Calculations on WC-type tantalum monoarsenide with DFT (r2SCAN) yield a computed Eg (with SOC) of 0.00 eV.
With hybrid DFT (HSE06), we obtain for a random alloy of La0.125Bi0.875VO4 (I41/amd) a computed Eg (with SOC) of 3.72 eV, a computed band gap bowing parameter of 0.47 eV and a bowing parameter b (with SOC) of 0.71 eV.
Calculations on AgTeSe (I4mm, #107) with r²SCAN+rVV10 yield a computed Eg (with SOC) of 0.00 eV.
With DFT (r2SCAN), we obtain for Hf₄ScC₃N₂ (R3̄m, #166) a computed Eg (with SOC) of 0.00 eV.
Calculations on Nb₂Te₂Se (C2/m, #12) with hybrid DFT (HSE06) yield a computed Eg (with SOC) of 0.00 eV.
With r²SCAN+rVV10, we obtain for the Ba-Y-Bi compound BaY₅Bi₆ (C2/m, #12) a computed Eg (with SOC) of 0.00 eV.
With hybrid DFT (HSE06), we obtain for a random substitutional alloy of Cu₂Zn₀.₂₅Mg₀.₇₅SiS₄ (Pmn2₁, #31) a computed Eg (with SOC) of 2.91 eV and a computed band gap bowing parameter of 0.25 eV.
Calculations on PbMg38O39 (I4/m) with hybrid DFT (HSE06) yield a computed Eg (with SOC) of 4.14 eV.
Calculations on LiPb2OsO6 (I4/m) with DFT (r2SCAN) yield a computed Eg (with SOC) of 0.00 eV.
Calculations on barium indium oxide (Ba₈In₈O₁₉) (Cm, #8) with PBE0 yield a computed Eg (with SOC) of 3.23 eV, a ρ_calc of 6.37 g cm⁻³ and a formation energy ΔEcp relative to the most competing phases of 16 meV/atom.
With DFT (r2SCAN), we obtain for the Ti-Bi compound Ti₈Bi (I4/mmm, #139) a computed Eg (with SOC) of 0.00 eV.
With hybrid DFT (HSE06), we obtain for indium tantalum selenide (InTaSe₂) (P6̄m2, #187) a computed Eg (with SOC) of 0.00 eV.
With r²SCAN+rVV10, we obtain for lithium zirconium telluride (LiZr₂Te₄) (C2/m, #12) a computed Eg (with SOC) of 0.00 eV.
With r²SCAN+rVV10, we obtain for lanthanum bismuth antimonide (LaBiSb) (Cmce, #64) a computed Eg (with SOC) of 0.00 eV.
With DFT (r2SCAN), we obtain for the Mg-Pt-Zn compound Mg₂PtZn₆ (C2/m, #12) a computed Eg (with SOC) of 0.00 eV.
With DFT (r2SCAN), we obtain for the La-Cu-Au compound La₆CuAu (I4/mmm, #139) a computed Eg (with SOC) of 0.00 eV.